Computed values

formula  space group  case  observed  method  remark  result
NH$_{4}$In(C$_{2}$O$_{4}$)$_{2}$·2H$_{2}$O  P6$_{2}$22  -  -  r2SCAN+rVV10 and r2SCAN  -  position of the strongest infrared absorption band 1643 1/cm; absolute infrared intensity of the most intense band 3459 km/mol; total infrared absorption intensity 16264 km/mol; highest infrared-active longitudinal optical mode frequency 3640 1/cm
Sr$_{3}$CaMg  C2/m  -  -  r2SCAN  -  heat of formation 0.0 eV atom⁻¹
a-B$_{45}$C$_{10}$N$_{45}$ (at.%, mass density 1.925 g cm⁻³)  -  -  -  r2SCAN+rVV10  a learned potential made the glass  average B Born effective charge Z* 2.02 e; average C Born effective charge Z* 0.02 e; average N Born effective charge Z* -2.02 e
Mg$_{2}$Pt$_{5}$B  I4mm  -  -  r2SCAN  -  incompressibility 151 GPa
V4C3S2  P-3m1  compare: mixture  -  RPBE against the same mixture relaxed again  -  RPBE formation energy with respect to the mixture of competing phases 45 meV per atom
Na$_{2}$Sr$_{2}$ZnHgBi$_{2}$  P-4m2  3/3 superlattice  -  HSE06  -  ρ$_{calc}$ 6.132 g/cc; average nearest-neighbor distance 3.410 Å; cell parameter a 5.574 Å; length of lattice vector c 23.66 Å; mean bond length at the Hg site for 8-fold coordination 3.422 Å; mean bond length at the Zn site for 8-fold coordination 3.406 Å
SrSn$_{2}$  P-3m1  (01-11) facet  -  r2SCAN  -  specific surface energy 0.5 J/m^2
CaMg$_{2}$Pd$_{2}$Ge$_{2}$  R-3m  -  -  r2SCAN  -  wavelength of the reflectance dip 480 nm; dip reflectivity R$_{dip}$ 29 %
U4Ru7Ge6  Im-3m  -  -  r2SCAN  -  maximum atomic magnetic moment μ$_{max}$ 1.87 μB; magnetization 0.27 T; magnitude of the spin polarization at the Fermi level 60 %; ferromagnetic stabilization energy relative to the lowest competing magnetic order 25 meV per magnetic atom
Rh7Ag  Fm-3m  -  -  HSE12s  -  calculated band gap 0.0 eV
Tl2YbCl4  I4/mmm  -  -  HSE06  -  calculated band gap 2.0 eV
V$_{2}$Se$_{3}$  C2/c  -  -  r2SCAN  -  magnetization M 0.8 μB/atom
K$_{4}$Mg$_{3}$VF$_{12}$  Im-3m  -  -  r2SCAN+U  -  CBM effective mass 0.53 m_e
skutterudite EuFe$_{4}$Sb$_{12}$  -  -  saturation moment per atom 0.251 μB (filled skutterudite, 2 K, at 6 T, Eu filling possibly incomplete)  r2SCAN  -  magnetization M 0.0 μB/atom
ScInNb$_{2}$O$_{8}$  P2$_{1}$  2/2 superlattice  -  mTASK  -  calculated band gap 3.6 eV
NaLa2IrO6  P21/c  -  -  r2SCAN shifted to the HSE06 gap  -  calculated optical absorption onset relative to E$_{g}$ 0.05 eV; direct absorption onset at α = 10 μm⁻¹ 1.74 eV; direct absorption coefficient at 589 nm 10 per μm; η$_{max}$ of an ideal 0.5 μm thick solar cell (direct transitions only) 23.1 %